{"formula": "MgIn2S4", "sg": "Fd-3m", "case": "wavelength: 355, thickness: 2000, diameter: 50, bias: 3, gap: HSE06, bands: semilocal", "xc": "AMSET (on r²SCAN's bands)", "mobility of electrons in the photodiode [cm²/(V s)]": 70.6, "mobility of holes in the photodiode [cm²/(V s)]": 6.9}